Simulation summary

When AlN (Fm-3m) is calculated with PBEsol+D3, the unit cell volume (Z = 4) is 65.92 Å³.
We ran GFN1-xTB (tight binding) on SiSn (P63mc) and found that its conventional cell volume is 109.9 Å³ and its number of formula units Z is 2.
When demicheleite-(I) (BiSI) is calculated with revPBE (remark: it relaxed far from the starting structure), the unit-cell volume (Z = 4) is 631.3 Å³ and the volume per atom is 52.61 Å³.
We ran r2SCAN meta-GGA on ferroelectric NaNO2 and found that its unit-cell volume (Z = 2) is 102.3 Å³.
When Lu2Zr2S7 (Fd-3m) is calculated with HSE06 hybrid DFT, the unit cell volume is 2021 Å³ and the number of atoms in the cell is 88.
When CsSiTe2 (#121) is calculated with r2SCAN meta-GGA, the unit-cell volume (32 atoms) is 1730 Å³.
When Ga2MnS4 (#160) is calculated with PBE+D3(BJ), the unit cell volume (hexagonal axes) is 417.5 Å³ and the number of formula units Z is 3.
When GeBr2 (#31) is calculated with optB86b-vdW, the cell volume V (6 atoms) is 177.1 Å³ and the volume per atom is 29.51 Å³.
When LuInSe2 (R3m) is calculated with HSE06 hybrid DFT, the cell volume (hexagonal axes) is 335.1 Å³ and the number of atoms in the cell is 12.
We ran r2SCAN meta-GGA on Al2Zr5Sb (#140) and found that its unit cell volume is 678.4 Å³, its number of atoms in the cell is 32 and its volume per atom is 21.20 Å³.
When AlZrHf2 (#25) is calculated with DFT (PBEsol), the unit cell volume is 81.16 Å³ and the number of atoms in the cell is 4.
When Y2Rb3P3 (#166) is calculated with PET-OMAD-S (machine-learned potential), the volume of the unit cell (hexagonal axes) is 992.2 Å³ and the number of atoms in the cell is 24.
We ran PET-OMAD-S (machine-learned potential) on B19 IrW (#51) and found that its cell volume is 58.89 Å³, its number of formula units Z is 2 and its volume per atom is 14.72 Å³.
We ran SevenNet-0+D3(BJ) (machine-learned potential) on ZnP2O6 (#15) and found that its unit cell volume is 415.5 Å³, its number of atoms in the cell is 36 and its volume per atom is 11.54 Å³.
We ran MACE-MPA-0 (machine-learned potential) on Al2Cu3Mn (#123) (remark: not the ground state) and found that its unit-cell volume is 77.85 Å³ and its number of atoms in the cell is 6.
We ran r2SCAN meta-GGA on Al2AgY (#166) and found that its unit-cell volume (hexagonal axes, Z = 9) is 701.6 Å³ and its volume per atom is 19.49 Å³.